Compound & Symmetry & Method & Unit cell volume [Å³] & Number of atoms in the cell & Volume per atom [Å³] \\
\hline
ordered Sr0.5Ca0.5I2 & P2/m, no. 10 & HSE06+D3 & 268.6 & 6 & 44.76 \\